formula  space group  system  theory  remark  result
MgPb₄S₂Se₃  P1, no. 1  -  WC  -  theoretical band gap 0.9 eV
Cd₃Sr₅  I4/mcm, no. 140  -  DFT (r2SCAN)  -  resistivity times mean free path along worst axis 61.9 ×10⁻¹⁶ Ω m²
Cu₂I₆Te  R3̄, no. 148  -  HSE06+D3  -  lowest optical phonon at the zone centre (negative if imaginary) 32.68 cm⁻¹
Ag₂AlCl₆Na  R3, no. 146  6 GPa  hybrid DFT (HSE06)  -  volume 20 Å³/atom
AgZn₁₁Zr  C2/m, no. 12  -  DFT (r2SCAN)  -  field gradient Vzz (Zr) -1.05 ×10²¹ V/m²; field gradient's asymmetry (Zr) 0.54; quadrupole coupling size (Zr) 4.46 MHz; highest NQR line (Zr) 1.27 MHz; field gradient Vzz (Ag) 3.87 ×10²¹ V/m²; field gradient's asymmetry (Ag) 0.67
hexagonal BaS₃Ti  P6₃/mmc, no. 194  electrons  r2SCAN+SOC  The undoped crystal's own electrons and holes change the coefficient by 10 μV/K or more up to 10²⁰ per cm³ at 300 K, up to 10²⁰ at 600 K and up to 10²⁰ at 900 K, and the second set's often at heavier doping and lower temperature too. Those values hang on the overlap, and on giving electrons and holes the same relaxation time. r2SCAN can close a real gap. HSE06 gives these bands a gap of 0.17 eV  Seebeck coefficient at 600 K (doping 1e+18 per cm³) -13 μV/K; Seebeck coefficient at 600 K (doping 1e+19 per cm³) -20 μV/K; Seebeck coefficient at 600 K (doping 1e+20 per cm³) -74 μV/K; Seebeck coefficient at 600 K (doping 1e+21 per cm³) -62 μV/K
LaCuF6  R-3  -  r2SCAN shifted to the HSE06 gap  -  refractive index at long wavelengths 1.61; electronic permittivity 2.58; refractive index at 589 nm 1.64; birefringence at long wavelengths 0.018; birefringence at 589 nm 0.022; Abbe number 27
RhSe₇Y₈  Cmmm, no. 65  -  DFT (r2SCAN)  -  net magnetic moment 0.0 μB/atom